Simulation summary

According to r²SCAN, Ir2Zn11 [I-43m] has a N(EF) with SOC of 0.31 per eV per atom and an atomisation energy per atom including spin-orbit effects of 2.45 eV per atom.

At the r²SCAN level, Rh8AuB5 [C2/m] shows a N(EF) with SOC of 0.45 per eV per atom.

According to r²SCAN, LaCo6Sn4 [P-6m2] has a N(EF) with SOC of 0.35 per eV per atom.

At the r²SCAN level, Ni8Pt3Ga [Cm] shows a N(EF) with SOC of 0.86 per eV per atom.

According to r²SCAN, Sr3Al4Sn2 [P-62m] has a N(EF) with SOC of 0.39 per eV per atom.

According to r2SCAN+rVV10, Ca2AgSb [Fm-3m] has a N(EF) with SOC of 0.04 per eV per atom.

According to r²SCAN, Ti2AlSb3 [P-4m2] has a N(EF) with SOC of 0.44 per eV per atom.

According to r²SCAN, Ca3Au8Sb3 [C2/m] has a N(EF) with SOC of 0.29 per eV per atom.

At the r²SCAN level, CaIrGaSn [Amm2] shows a N(EF) with SOC of 0.38 per eV per atom.

According to r²SCAN, PtBi2S [R-3m] has a N(EF) with SOC of 0.43 per eV per atom.

At the r²SCAN level, Ra2ZnReO6 [Fm-3m] shows a N(EF) with SOC of 0.33 per eV per atom.

According to r²SCAN, MgTiAu4 [P4/mmm] has a N(EF) with SOC of 0.40 per eV per atom.

According to r2SCAN+rVV10, MnRuSb6 [C2/m] has a N(EF) with SOC of 0.03 per eV per atom.

At the r²SCAN level, VRh2Ir [Amm2] shows a N(EF) with SOC of 0.49 per eV per atom and an atomisation energy per atom including spin-orbit effects of 5.86 eV per atom.

According to r²SCAN, Y2PtGa8 [P4/mmm] has a N(EF) with SOC of 0.34 per eV per atom.

According to r2SCAN+rVV10, CaAc2TlN [P4/mmm] has a N(EF) with SOC of 0.23 per eV per atom.